DFT results

crystal, space group, case, method, remark, binding energy (positive if they attract) (Fermi level at the valence band's top) [eV], binding energy (positive if they attract) (between neutral defects) [eV]
CuAu-I ordered As2GaIn, P-4m2, "vacancy–Zn defect pair (Vac(Ga)–Zn(Ga)), alloy with ordered site occupancy", HSE, Zn_Ga–v_Ga(-1) can rearrange into a lower defect; Zn_Ga–v_Ga can rearrange into a lower defect; v_Ga can rearrange into a lower defect, 0.05, 0.05